First-principles data

MgCo2V2O8 (No. 6) by r2SCAN+U => energy above hull 84 meV/atom, density 4.02 g/cm³
CdSiAsP (No. 24), P-site vacancy by r2SCAN with HSE06 band edges (remark: further charges may be stable) => unpaired electrons (charge +3) 0.00, unpaired electrons (charge +1) 0.00, unpaired electrons (charge 0) 1, unpaired electrons (charge -1) 0.00, unpaired electrons (charge -2) 1
ordered Hf0.5Zr0.5O2 (No. 4), O-site vacancy, Wyck. 2a, frac. coords. 0.43 0.14 0.37 by HSE (remark: further charges may be stable) => emission width at 300 K (hole capture at charge +1) 0.65 eV
ordered AlP0.5As0.25Sb0.25 (No. 160), 2 GPa by r²SCAN => lattice constant a 3.991 Å, lattice constant c 39.30 Å, density 3.369 g/cm³, mean distance to the nearest neighbour 2.406 Å, shortest distance from Sb to its first shell of neighbours 2.549 Å, longest distance from Sb to its first shell of neighbours 2.632 Å
P-3m1 La2O3(0001) grown on R-3m RbNdSe2(0001) by r2SCAN+rVV10 => work of separation 0.18 J/m², shortest distance across 2.99 Å, interface dipole 0.20 eV
lithium hexahydridoplatinate(IV) (Li2PtH6) (No. 225), hole transport by HSE06 + spin-orbit coupling => Seebeck coefficient at 900 K (doping 1e+18 per cm³) 823 μV/K, Seebeck coefficient at 900 K (doping 1e+19 per cm³) 625 μV/K, Seebeck coefficient at 900 K (doping 1e+20 per cm³) 426 μV/K, Seebeck coefficient at 900 K (doping 1e+21 per cm³) 228 μV/K
MgZrPd2Zn2 (No. 164) by r²SCAN => resistivity times mean free path along worst axis 12.4 ×10⁻¹⁶ Ω m²
CoGaSn (No. 12) by r²SCAN => resistivity times mean free path along worst axis 45.0 ×10⁻¹⁶ Ω m²